DFT results

Crystal & Space group & Theory & VRH Poisson's ratio & Longitudinal acoustic velocity (polycrystalline average) [km s⁻¹] & Transverse acoustic velocity v$_{T}$ in polycrystalline form [km s⁻¹] & Debye temperature from elastic wave velocities [K] \\
\hline
Ta$_{7}$Co & No. 200 & DFT (PBEsol) & 0.337 & 4.439 & 2.201 & 286.2 \\
LiNbPtZn & No. 216 & hybrid DFT (HSE06) & 0.285 & 5.133 & 2.813 & 383.1 \\
zincblende magnesium telluride & - & DFT (PBEsol) & 0.355 & 3.705 & 1.759 & 183.0 \\
Lu$_{4}$NO$_{3}$ & No. 221 & GAM & 0.273 & 4.345 & 2.430 & 334.1 \\